Computed values

- KWO₂N (space group P4mm): r2SCAN, of the electrons alone, at long wavelengths refractive index 2.090, birefringence 0.284
- B2H5Cl (space group P21): r2SCAN+D4 density 1.01 g/cm³, energy above competing phases 4 meV/atom
- scheelite-type KTcO₄: HSE06 hybrid DFT calculated band gap 4.77 eV
- CaC₂-I, under uniaxial strain of +1% in the [110] direction: GGA-PBEsol lowest optical phonon at the zone centre (negative if imaginary) 216.5 cm⁻¹
- Dy₃O₄I (space group Cmcm): GGA-PBE (remark: 4f levels left out) calculated band gap 4.28 eV
- Zn3FeTeSe3 (space group Pmm2): r2SCAN meta-GGA density 5.31 g/cm³, energy above competing phases 65 meV/atom, cohesive energy 2.97 eV/atom
- LiCdPS₄ (space group I4̄): PBE0 calculated band gap 4.73 eV
- ordered Cs₀.₅Rb₁.₅S (space group P2₁/m): r2SCAN+rVV10 volume 35.2 Å³ per atom